Within PBEsol+DMFT, CoPtAgCu in Pmm2, #25 (keeping the CoNiAgCu lattice) is found to have an electronic specific-heat coefficient γ of 56.84 mJ/(mol K²).
Within r²SCAN, LaCoIrSi2 in I-4m2, #119 is found to have an energy above hull (E_hull) of 3 meV/atom, a cohesive energy of 5.91 eV per atom, a density of states at the Fermi level of 0.35 per eV per atom, a bare electronic specific heat coefficient γ of 4.10 mJ/(mol K²), a calculated density of 8.76 g/cc and a DFT+SOC formation energy of -0.882 eV per atom.
Ag2TeO4 in Fddd was studied in r²SCAN, where its energy above hull (E_hull) equals 120 meV/atom, its cohesive energy equals 3.33 eV per atom, its density of states at the Fermi level equals 0.04 per eV per atom, its bare electronic specific heat coefficient γ equals 0.70 mJ/(mol K²), its calculated density equals 6.27 g/cc and its DFT+SOC formation energy equals -0.548 eV per atom.
FeCuSb2 in P-3m1 was studied in r²SCAN, where its energy above hull (E_hull) equals 90 meV/atom, its cohesive energy equals 3.32 eV per atom, its density of states at the Fermi level equals 0.51 per eV per atom, its bare electronic specific heat coefficient γ equals 4.80 mJ/(mol K²), its calculated density equals 7.80 g/cc and its DFT+SOC formation energy equals 0.092 eV per atom.
Within r²SCAN, Ti5Sn in Cmmm is found to have an energy above hull (E_hull) of 19 meV/atom, a cohesive energy of 4.66 eV per atom, a density of states at the Fermi level of 0.60 per eV per atom, a bare electronic specific heat coefficient γ of 8.46 mJ/(mol K²), a calculated density of 5.52 g/cc and a DFT+SOC formation energy of -0.210 eV per atom.
Within r²SCAN, Pd6Ag2BAs in R-3, #148 is found to have an energy above hull (E_hull) of 46 meV/atom, a cohesive energy of 4.15 eV per atom, a density of states at the Fermi level of 0.27 per eV per atom, a bare electronic specific heat coefficient γ of 6.3 mJ/(mol K²) and a calculated density of 9.99 g/cc.
cinnabar-type mercury selenide (HgSe) in P3_221, #154 was studied in a learned potential, harmonic, on a structure that the potential relaxed and DFT didn't, where its upper edge divided by lower edge of the lowest-frequency gap in the phonon spectrum computed with a machine-learning force field (1 without a gap) equals 1.26, its MLIP zero-point energy E_ZPE equals 19.8 meV/atom and its vibrational entropy at 298 K from a machine-learning potential equals 96.8 J/(mol K). When HgSe (α, zincblende, F-43m) is measured, the standard entropy is 100.7 J/(mol K) (298.15 K, third-law value, low-temperature heat capacity).
Within r²SCAN, PtTi3N2 in P6_3/mmc, #194 is found to have an energy above hull (E_hull) of 52 meV/atom, a cohesive energy of 6.47 eV per atom, a density of states at the Fermi level of 0.43 per eV per atom, a bare electronic specific heat coefficient γ of 6.12 mJ/(mol K²), a calculated density of 8.72 g/cc and a DFT+SOC formation energy of -1.578 eV per atom.
Within r²SCAN, YScAg2Sn2 in P3m1 is found to have an energy above hull (E_hull) of 4 meV/atom, a cohesive energy of 3.98 eV per atom, a density of states at the Fermi level of 0.15 per eV per atom, a bare electronic specific heat coefficient γ of 2.10 mJ/(mol K²), a calculated density of 7.17 g/cc and a DFT+SOC formation energy of -0.580 eV per atom.
Within r²SCAN, La3Ag2Ga in P-3m1, #164 is found to have an energy above hull (E_hull) of 19 meV/atom, a cohesive energy of 3.78 eV per atom, a density of states at the Fermi level of 0.88 per eV per atom, a bare electronic specific heat coefficient γ of 12.42 mJ/(mol K²) and a calculated density of 7.05 g/cc.
Bi2CoO6 in Pnnm, #58 was studied in r2SCAN+U, where its energy above hull (E_hull) equals 79 meV/atom, its density of states at the Fermi level equals 0.27 per eV per atom, its bare electronic specific heat coefficient γ equals 5.67 mJ/(mol K²), its calculated density equals 7.88 g/cc and its DFT+SOC formation energy equals -0.953 eV per atom.
AgCrTeO6 in Cc, #9 was studied in r²SCAN, where its molar heat capacity at constant volume at 50 K equals 26.1 J/(mol K), its molar heat capacity at constant volume at 100 K equals 65.7 J/(mol K), its molar heat capacity at constant volume at 200 K equals 128.7 J/(mol K), its molar heat capacity at constant volume at 298 K equals 166.5 J/(mol K), its molar heat capacity at constant volume at 600 K equals 206.1 J/(mol K) and its molar heat capacity at constant volume at 1000 K equals 217.8 J/(mol K).
Ti4PdCu in Cmmm was studied in r²SCAN, where its energy above hull (E_hull) equals 10 meV/atom, its cohesive energy equals 4.73 eV per atom, its density of states at the Fermi level equals 0.60 per eV per atom, its bare electronic specific heat coefficient γ equals 8.46 mJ/(mol K²) and its calculated density equals 6.39 g/cc.
Within r2SCAN+rVV10, ScSiTe3 in P-31m, #162 is found to have a vibrational contribution to the entropy at 50 K of 30.0 J/(mol K), a vibrational contribution to the entropy at 100 K of 76.0 J/(mol K), a vibrational contribution to the entropy at 200 K of 143.0 J/(mol K), a vibrational contribution to the entropy at 298 K of 187.5 J/(mol K), a vibrational contribution to the entropy at 600 K of 271.5 J/(mol K) and a vibrational contribution to the entropy at 1000 K of 334.5 J/(mol K).
Ba2PtZrO6 in Fm-3m, #225 was studied in r²SCAN, where its molar heat capacity at constant volume at 50 K equals 38 J/(mol K), its molar heat capacity at constant volume at 100 K equals 98 J/(mol K), its molar heat capacity at constant volume at 200 K equals 169 J/(mol K), its molar heat capacity at constant volume at 298 K equals 202 J/(mol K), its molar heat capacity at constant volume at 600 K equals 235 J/(mol K) and its molar heat capacity at constant volume at 1000 K equals 244 J/(mol K).
Within PBEsol+DMFT, TaAuCoCd in I-4m2, #119 is found to have an electronic specific-heat coefficient γ of 62.28 mJ/(mol K²).